crystal	symmetry	method	result
HgGa2SnAs4	I-42m	PBEsol	conventional cell volume (Z = 2) 404.5 Å³
Ag6InSn	Fm-3m	MS2	cell volume V 575.1 Å³; number of atoms in the cell 32
AsIn₅P₄	I4̄, tetragonal	PBEsol	unit cell volume 518.3 Å³; number of formula units Z 2
GaZr₂	I4/mcm, tetragonal	MS2	cell volume 240.8 Å³; number of formula units Z 4